DFT results

Cs2BiSb (P21/c) was studied in DFT-HSE06, where its theoretical energy band gap equals 0.8 eV.

orthorhombic BeY$_{2}$CaO$_{5}$ (Pna2$_{1}$) was studied in DD-RSH-CAM with spin-orbit coupling, where its theoretical energy band gap equals 7.1 eV.

cubic InPd$_{4}$Sr (F-43m) was studied in r2SCAN-L, where its theoretical energy band gap equals 0.0 eV.

Within DFT-r2SCAN, the (110) surface of TaRu2Fe (Fm-3m) (8.6 Å film) is found to have a theoretical energy band gap of 0.0 eV.